Simulation summary

compound & symmetry & case & functional & remark & highest power factor over relaxation time (300 K) [×10¹⁰ W/(m K² s)] & highest power factor over relaxation time (600 K) [×10¹⁰ W/(m K² s)] & highest power factor over relaxation time (900 K) [×10¹⁰ W/(m K² s)] \\
\hline
rhombohedral Sr$_{3}$YRhO$_{6}$ & R-3c & hole transport & HSE06 with spin–orbit coupling & The holes are so heavy that they may hop rather than move in bands, which the calculation assumes & 11 & 12 & 12 \\